First-principles data

Ra2SrAl2As4 (C2/m) | PET-MAD-S 1.6 (machine-learned potential) | volume of the unit cell (18 atoms) 539.7 Å³ | volume per atom 29.98 Å³
rhombohedral Nb₂FePt₃ (R-3m) | PBEsol (remark: not the ground state) | unit cell volume (hexagonal axes) 277.2 Å³ | number of atoms in the cell 18 | volume per atom 15.40 Å³
CdMnTe2 (Cmmm) | PBE | unit-cell volume 211.2 Å³ | number of atoms in the cell 8 | volume per atom 26.39 Å³
HgS (P42/mnm) | PBEsol | unit cell volume (8 atoms) 214.9 Å³ | volume per atom 26.86 Å³
Cd4HgS5 (P3m1) | Stillinger-Weber (force field) | unit cell volume 497.9 Å³ | number of formula units Z 2
orthorhombic Zr₂TaGe₆ (C222) | r2SCAN | conventional cell volume (18 atoms) 311.5 Å³
tetragonal TaMo₂O₆ (P4₂nm) | r2SCAN+U | volume of the conventional unit cell 213.1 Å³ | number of formula units Z 2 | volume per atom 11.84 Å³
rhombohedral In₄Al₃NAs₆ (R3m) | PBEsol | conventional cell volume (hexagonal axes, 42 atoms) 1006 Å³
orthorhombic Ta₂HfW₃ (Cmmm) | PBEsol | unit-cell volume (Z = 2) 202.9 Å³ | volume per atom 16.91 Å³
monoclinic FeCo₃Rh₄Si₄ (Pm) | r2SCAN | cell volume 146.2 Å³ | number of atoms in the cell 12 | volume per atom 12.18 Å³
orthorhombic Zr₂TiCo₃Cu₆ (Cmcm) | r2SCAN | unit cell volume 621.4 Å³ | number of atoms in the cell 48
orthorhombic Ca₂TmMn₄O₈ (Amm2) | PBE+U | unit-cell volume (Z = 2) 413.7 Å³ | volume per atom 13.79 Å³
TaNiRh2 (P4/mmm) | r2SCAN | volume of the unit cell (Z = 1) 54.88 Å³ | volume per atom 13.72 Å³
InMnAu2 (Fm-3m) | PBEsol | volume of the conventional unit cell (Z = 4) 276.7 Å³
rhombohedral In₃Al₂NSb₄ (R3m) | PET-OMAD-S (machine-learned potential) | conventional cell volume (hexagonal axes) 841.3 Å³ | number of atoms in the cell 30
orthorhombic La₂MgN₃ (Immm) | r2SCAN | volume of the unit cell 192.8 Å³ | number of atoms in the cell 12
monoclinic K₂InCoO₄ (Cm) | PBEsol | volume of the unit cell 295.8 Å³ | number of formula units Z 2
CeZnSn (P-6m2) | r2SCAN | cell volume (Z = 2) 153.9 Å³ | volume per atom 25.65 Å³
cubic zirconia (Fm-3m) | WC | conventional cell volume (Z = 4) 129.2 Å³
RbNdS2 (R-3m) | r2SCAN+rVV10 | cell volume (hexagonal axes, 12 atoms) 348.5 Å³ | volume per atom 29.04 Å³
CuMg2IrO6 (P21/c) | r2SCAN | volume of the conventional unit cell (20 atoms) 206.4 Å³
orthorhombic Ga₃AlN₂Sb₂ (Cmm2) | r2SCAN-L | unit-cell volume 299.7 Å³ | number of atoms in the cell 16 | volume per atom 18.73 Å³
orthorhombic AgNiF₃ (Pnma) | r2SCAN | cell volume 240.6 Å³ | number of formula units Z 4
tetragonal Gd₃AlO (P-4m2) | HSE06 | unit cell volume 109.9 Å³ | number of atoms in the cell 5